ZnSiP2 (chalcopyrite, I-42d, 16 atoms per cell, 298 K) by measurement -> cell volume 304.5 Å³, or 19.03 Å³ per atom
ZrFe2 (C36, P63/mmc, Z = 8) by measurement -> cell volume 351.6 Å³, or 14.65 Å³ per atom